Computed values

TlCaIO6 in P-31c by r2SCAN + spin-orbit coupling → spin-splitting energy ΔE (VB) 0.00 meV, linear-in-k valence-band spin-splitting parameter 0.00 eV Å, spin-orbit-induced spin splitting in the conduction band 0.00 meV, conduction-band spin-splitting coefficient α 0.00 eV Å
Al2Ru3Ti in P4/mmm by r2SCAN → compression modulus 224 GPa
AuLa2P2O in C2/m, free holes by HSE06 + spin-orbit coupling → S at carrier concentration 1e+18 cm⁻³ and T = 300 K 232 μV K⁻¹, S at carrier concentration 1e+19 cm⁻³ and T = 300 K 243 μV K⁻¹, S at carrier concentration 1e+20 cm⁻³ and T = 300 K 85 μV K⁻¹
IrKSe2 in P-3m1 by Hartree-Fock+SOC → G_H 38.94 GPa, Hill-averaged Young's modulus 95.72 GPa, elastic stiffness constant C11 144.8 GPa, elastic stiffness constant C12 35.78 GPa, elastic stiffness constant C13 23.03 GPa
ZrOF2 in Pca21 by r2SCAN+rVV10 and r2SCAN → frequency of the most intense IR-active phonon 238 cm-1, band strength A of the most intense IR absorption 370 km/mol, ΣI_IR 2472 km/mol, highest infrared-active longitudinal optical mode frequency 802 cm-1
P6/mmm LaZn5(10-10) on I4/mmm XeF2(101) by r2SCAN+rVV10 with HSE06 band edges (remark: this method failed a lab check: a barrier's change between two metals on one substrate) → n-type SBH 0.48 eV, p-type SBH 3.40 eV
Ga3Y10Sb3 (10-11) in P-62m, top layer half a plane of YGa, then YSb by r2SCAN → displacement of surface yttrium atoms away from the middle of the slab -0.41 Å, displacement of surface gallium atoms away from the middle of the slab -0.25 Å
monocalcium aluminate in P21/m, free holes by r2SCAN + spin-orbit coupling → (S²σ/τ)_max at room temperature 8.8 ×10¹⁰ W/(m K² s), (S²σ/τ)_max at T = 600 K 18 ×10¹⁰ W/(m K² s), (S²σ/τ)_max at T = 900 K 32 ×10¹⁰ W/(m K² s)
Ni2ZrAs2 in P-3m1 by vdW-DF-cx → calculated bandgap energy 0.00 eV
AlIrZr4 in I422 by r2SCAN → shear modulus G 35.5 GPa, Young's modulus 97.4 GPa, Poisson's ratio 0.37, ρ 7.97 g/cm3, bulk modulus B 128 GPa, A_U 0.32
Fe4WNb in P63mc by r2SCAN → largest atom-resolved magnetic moment 2.68 μ_B, spontaneous magnetization 1.48 T, abs(P(E_F)) 18 %, lowest energy among non-FM spin configurations, referenced to FM 33 meV per magnetic atom
CH10Cl3MnNO2 in P21/c by r2SCAN+U+rVV10 → electric field gradient V_zz at N 1.72 ×10²¹ V/m², electric field gradient asymmetry η at the nitrogen nucleus 0.19, N quadrupolar coupling magnitude 0.850 MHz, highest N NQR frequency 0.678 MHz, electric field gradient V_zz at Mn 1.24 ×10²¹ V/m², electric field gradient asymmetry η at the manganese nucleus 0.53
vanadium(IV) carbonate in C2/c by r2SCAN+U → average Bader volume per V atom 6.9 Å³, average Bader volume per C atom 3.1 Å³, average Bader volume per O atom 14.9 Å³
sodium dineptunate in P21/c by r2SCAN → net magnetic moment μ 0.00 μB/atom
C12H12ClNO5 in P21 by r2SCAN+rVV10 → average Bader volume per C atom 8.6 Å³, average Bader volume per H atom 5.7 Å³, average Bader volume per O atom 15.9 Å³, average Bader volume per N atom 13.8 Å³, average Bader volume per Cl atom 30.9 Å³
Ru2SrBa3O9 in P-3m1 by r2SCAN → elastic stiffness constant C11 213 GPa, elastic stiffness constant C12 76.7 GPa, elastic stiffness constant C13 76.0 GPa, elastic stiffness constant C33 122 GPa, elastic stiffness constant C44 77.3 GPa, elastic stiffness constant C14 -14.0 GPa
ordered CdS0.5Te0.5 in P-4m2, +3.6% [100] uniaxial strain by PBEsol → elastic strain energy 5.000 meV atom⁻¹, axial stress under uniaxial loading (tensile positive) 1.551 GPa
MnSr3N3 in P63/m by r2SCAN → density of states at the Fermi energy 0.45 per eV per atom
Cu2Cd0.333Zn0.667GeSe4 in I-42m, configurationally random alloy by HSE06 → calculated electronic band gap E_g with SOC included 0.78 eV, calculated bowing parameter b of the energy gap -0.04 eV
Li7P3S11 in P-1 by r2SCAN → elastic stiffness constant C44 13.7 GPa, elastic stiffness constant C55 14.8 GPa, elastic stiffness constant C66 10.5 GPa, elastic stiffness constant C14 1.2 GPa, elastic stiffness constant C15 -2.5 GPa, elastic stiffness constant C16 -0.6 GPa
shirokshinite (Mg2NaKSi4O10F2) by HSE06 → optical dielectric constant 2.33, refractive index (RI) 1.53, optical birefringence 0.025, below-bandgap Fresnel reflectance 0.043, electronic polarizability 17.7 Å³ per formula unit
Sc2SeS2 in C2/m by r2SCAN → formation enthalpy -2.12 eV per atom
LaScO3/PbHfO3 on LaScO3(001) by a dielectric-dependent hybrid + spin-orbit coupling (remark: this method failed a lab check: barrier for electrons) → electron barrier from LaScO3 into PbHfO3 -1.91 eV
Ta3ScN6 (111) in Ia-3 by r2SCAN → surface ionization potential 5.86 eV